Computed values

r2SCAN+rVV10 gives (H3O)AsF6 (space group P-1) an average Bader charge of H of 0.70 e, an average Bader charge of As of 3.27 e, an average Bader charge of O of -1.21 e and an average Bader charge of F of -0.69 e. r2SCAN+rVV10 shifted to the HSE06 gap gives K3Y2PuSe6 (space group C2/m) a calculated offset of the absorption onset above the band gap of 0.74 eV, a direct absorption edge (α = 10 μm⁻¹) of 4.17 eV, a direct optical absorption coefficient α at λ = 589 nm of 0.00 per μm and a maximum theoretical PV efficiency for a 0.5-micrometer-thick absorber (direct absorption only) of 3.1 %. r2SCAN+rVV10 predicts that BaCaSnSb2 (space group Cmc2_1) has a G of 15.6 GPa, an E-modulus of 40.3 GPa, a Poisson's ratio σ of 0.29, a crystal density of 5.13 g/cm^3, a bulk modulus of 31.5 GPa and an AU of 0.42. r2SCAN+U, by a search for non-collinear orders gives FeMoO3 (space group C2/m) a net magnetic moment (non-collinear calculation) of 0.00 μB per formula unit. r2SCAN predicts that RbY2InS4 (space group P-6m2) has a min. optical phonon freq. at Γ (imag. as negative) of 35.74 cm^-1. rVV10 gives C10H4Cl2N2S (space group P-1) (at 1.5 GPa) a calculated lowest direct bandgap of 1.286 eV. r2SCAN+SOC gives Cu3Ir4Ge2 (space group P-3m1) a formation energy per atom of -0.03 eV per atom. r2SCAN predicts that LiAc2BiS5 (space group Cmc2_1) has a 3p-projected electron count per S site in the occupied bands of 4.7 and a sulfur 3p band centre (filled states only, valence band top at zero) of -1.90 eV. r2SCAN + SOC gives holes in orthorhombic SiS2 (space group Ibam) an absolute Seebeck coefficient S(T = 600 K) at doping level N = 1e+18 cm⁻³ of 716 μV K⁻¹, an absolute Seebeck coefficient S(T = 600 K) at doping level N = 1e+19 cm⁻³ of 517 μV K⁻¹, an absolute Seebeck coefficient S(T = 600 K) at doping level N = 1e+20 cm⁻³ of 320 μV K⁻¹ and an absolute Seebeck coefficient S(T = 600 K) at doping level N = 1e+21 cm⁻³ of 130 μV K⁻¹. r2SCAN+rVV10 predicts that RbHoSiSe4 (space group P2_1/m) has a formation energy per atom of -1.43 eV per atom. r2SCAN+rVV10 with HSE06 band edges predicts that the F self-interstitial (F_i) in barium hexafluoroantimonate (BaSb2F12) (space group P-1) (defect formation energy minimized over growth conditions) has a charge-state +1 formation energy (EF at the VB maximum) of 0.55 eV, a charge-state 0 formation energy (EF at the VB maximum) of 2.46 eV and a charge-state -1 formation energy (EF at the VB maximum) of 5.46 eV. r2SCAN gives a (111)-oriented surface of molybdenum(IV) oxide (MoO2) (space group Pnma) a VBM depth below vacuum of 5.59 eV. r2SCAN with HSE06 band edges predicts that Al replacing Ge (Al_Ge) in Ca2Ge3O8 (space group C2/m) (4h position, fractional coordinates 0, 0.26, 0.5) (remark: further charges may be stable) has an acceptor level (0/-) above Ev of 1.62 eV and an acceptor level (0/-) below Ec of 3.44 eV. r2SCAN predicts that Ce3Ni4Si4 (space group Immm) has a 5d-projected electron count per Ce site in the occupied bands of 2.5, a DOS-weighted average of E − EF over occupied Ce 5d states of -2.55 eV, a 4f-projected electron count per Ce site in the occupied bands of 1.0, a DOS-weighted average of E − EF over occupied Ce 4f states of -0.70 eV, a 3d-projected electron count per Ni site in the occupied bands of 8.8 and a DOS-weighted average of E − EF over occupied Ni 3d states of -2.19 eV. r2SCAN gives DyAu2Si2 (space group I4/mmm) a Dy 5d partial density of states at the Fermi level per eV per Dy atom of 0.37, an Au 5d partial density of states at the Fermi level per eV per Au atom of 0.074 and a Si 3p partial density of states at the Fermi level per eV per Si atom of 0.21. r2SCAN gives Y3CSb (space group Cmcm) a shortest Y–C bond length of 2.50 angstrom and a shortest Y–Sb bond length of 3.14 angstrom. r2SCAN gives Ba2AgSn6 (space group P-3m1) a real dielectric function ε1(633 nm) of -4.1 and an Im(ε) at 633 nm of 21. HSE06 gives Ba4Hf3O10 (space group I4/mmm) (sheared by +2.25% between the [100] and [001] axes) a min. optical phonon freq. at Γ (imag. as negative) of 52.26 cm^-1. r2SCAN gives Nd2SiO4Se (space group Pbcm) a conduction-band density-of-states effective mass of 2.0 m0, an effective density of states in the conduction band at 300 K of 7.3e+19 per cm³, an energy separation to the next conduction band of 0.04 eV, a hole mass of 1.0 m0, a hole density-of-states effective mass of 6.0 m0 and an effective density of states in the valence band at 300 K of 3.7e+20 per cm³. PBEsol predicts that In6NP4As (space group R3) has a shear modulus (VRH average) of 30.99 GPa, a VRH-averaged elastic modulus E of 81.01 GPa, a single-crystal elastic constant C11 of 114.3 GPa, a single-crystal elastic constant C12 of 53.31 GPa, a single-crystal elastic constant C13 of 40.30 GPa and a single-crystal elastic constant C33 of 133.2 GPa. r2SCAN predicts that Mg2Pd8Ga (space group C2/m) has a Vzz(Mg) of -0.42 ×10²¹ V/m², an electric field gradient asymmetry η at the magnesium nucleus of 0.34, an absolute value of the nuclear quadrupole coupling constant of magnesium of 2.03 MHz, a maximum magnesium nuclear quadrupole resonance (NQR) frequency of 0.597 MHz, a Vzz(Ga) of -3.24 ×10²¹ V/m² and an electric field gradient asymmetry η at the gallium nucleus of 0.72. r2SCAN predicts that a ZnBeS2(100) slab (space group Pna2_1) (outermost layer ZnBeS2, subsurface ZnBeS2, from the bulk band edges) has a VBM depth below vacuum of 6.48 eV. rVV10 predicts that ZrWS2Te2 (space group P3m1) (at 2 GPa) has a min. optical phonon freq. at Γ (imag. as negative) of 25.42 cm^-1. r2SCAN predicts that Sc3Ni2Al3 (space group P-62m) has a crystal density of 4.06 g/cm^3, an E_coh of 4.54 eV per atom and a density of states at the Fermi energy of 0.59 per eV per atom. HSE06 predicts that magnesium tetraphosphide (MgP4) (space group P2_1/c) has a calculated bandgap of 1.22 eV. PBEsol+DMFT gives CrPSe4 (space group C2/m) a largest long-lived d-shell local moment in the paramagnetic state of 2.960 μB and a largest instantaneous d-shell magnetic moment of 3.241 μB. LDA gives Cu2PtNiAl4 (space group Imma) (remark: doubtful: it includes the strain energy of another functional's geometry) an energy relative to the P4/mmm ordering of -2.041 meV per atom. r2SCAN+rVV10 with HSE06 band edges predicts that SmSI(0001) grown on Ca3Ti2O7(100) (remark: 4f levels left out) has a VBO (SmSI − Ca3Ti2O7) of -1.12 eV and a CBO (SmSI − Ca3Ti2O7) of -1.98 eV. HSE06 predicts that Sr2HTeF (space group I-4m2) has a calculated bandgap of 2.74 eV. r2SCAN+rVV10 gives Al2SbP (space group P-4m2) (remark: without LO-TO splitting) a highest Γ-point phonon frequency of 389 cm^-1. r2SCAN gives TiNbZn (space group P4/nmm) an atomic volume of 16.5 A^3/atom. r2SCAN+U gives Na2FeOsO6 (space group C2/m) a calculated band gap including spin-orbit coupling of 0.00 eV.